First-principles data

Crystal  Symmetry  Case  Functional  Remark  Result
TiVMo  P3m1  -  DFT (r2SCAN)  -  11 component of the elastic stiffness tensor in Voigt notation 236 GPa; 12 component of the elastic stiffness tensor in Voigt notation 151 GPa; 13 component of the elastic stiffness tensor in Voigt notation 125 GPa; 33 component of the elastic stiffness tensor in Voigt notation 254 GPa; 44 component of the elastic stiffness tensor in Voigt notation 84.6 GPa; 14 component of the elastic stiffness tensor in Voigt notation 11.9 GPa
hexagonal FePd5  #189  -  DFT (r2SCAN)  -  ω_p 4.86 eV; √⟨v_F²⟩ 4.48 ×10⁵ m/s; electrical resistivity times electron MFP 12.7 ×10⁻¹⁶ Ω m²; minimum unscreened plasma frequency 4.54 eV; maximum plasma frequency 5.02 eV; best-axis ρλ 11.9 ×10⁻¹⁶ Ω m²
rhombohedral Li2Cd(CO3)2  #148  -  r2SCAN+rVV10  -  distance to the convex hull 30 meV/atom; E_coh per atom 5.16 eV atom⁻¹; density ρ 3.70 g/cc
kesterite-type Cu2ZnSnSe4  -  point defect Al_{Zn}, at the chemical potential limit most favorable to the defect  r2SCAN with HSE06 band edges  -  E_form at the VBM (q = +1) -0.16 eV; E_form at the VBM (q = 0) 0.61 eV
tetragonal Mg5Pd4Cu  #123  -  DFT (r2SCAN)  -  N(E_F) 0.36 per eV per atom
monoclinic CuZn2TeO6  #14  -  DFT (r2SCAN)  -  energy offset ΔE to the next same-spin valence band 0.00 eV
cubic ThP2O7  #205  conduction electrons  HSE06+SOC  -  thermopower at room temperature for a doping level of 1e+18 cm⁻³ -407 uV/K; thermopower at room temperature for a doping level of 1e+19 cm⁻³ -217 uV/K; thermopower at room temperature for a doping level of 1e+20 cm⁻³ -68 uV/K
rhombohedral Sc8CTe3S3  #166  -  DFT (r2SCAN)  -  ρ × λ (worst axis) 73.6 ×10⁻¹⁶ Ω m²
orthorhombic BiMg2IrO8  #65  -  DFT (r2SCAN)  may be too low, without LO-TO splitting  high-frequency edge of the phonon DOS 791 cm^-1
Ba2TiIrO6  Fm-3m  (110) surface, ending in half a plane of O over Ba2TiIrO2  DFT (r2SCAN)  -  surface energy per unit area 1.4 J/m²
monoclinic Nd5Ir2  #15  -  DFT (r2SCAN)  -  superconducting gap Δ neglecting 4f magnetic moments 0.39 meV; spread in the superconducting gap Δ (no 4f moments) 30 %; London penetration depth λ_L without 4f magnetic moments 120 nm; superconducting coherence length without 4f magnetic moments 71 nm; phonon-enhanced Sommerfeld coefficient 27 mJ/(K² mol of formula units); D(E_F) including both spins 0.92 per eV per atom
tetragonal BaMg4Pd2  #136  -  DFT (r2SCAN)  -  N(E_F) 0.40 per eV per atom
ZrNi4Si2  P42/mnm  -  DFT (r2SCAN)  -  bare Drude plasma energy 2.98 eV; minimum unscreened plasma energy over polarizations 2.83 eV; lowest plasmon energy ħω_pl 18.55 eV; localized surface plasmon resonance quality factor −ε_1/ε_2 at 633 nm 0.42; fraction of incident sunlight absorbed by an opaque specimen 40 %; visible transmittance T_vis at a film thickness of 10 nm 31 %
orthorhombic YNiGa4  #63  -  DFT (r2SCAN)  -  partial DOS of Y 4d states at E_F per eV and Y atom 0.43; partial DOS of Ni 3d states at E_F per eV and Ni atom 0.30; partial DOS of Ga 4s states at E_F per eV and Ga atom 0.048; partial DOS of Ga 4p states at E_F per eV and Ga atom 0.20
monoclinic C6H10F6N2Si  #13  4 GPa  HSE06+D3  -  longest C–neighbour distance in the first coordination sphere 1.442 Å; volume change -13.34 %
InTi4Se8  F-43m  -  r2SCAN+SOC  -  orbital contribution to the Ti magnetic moment with spins oriented along the c axis -0.009 μ_B; m_L(Ti) with spins along the a direction -0.010 μ_B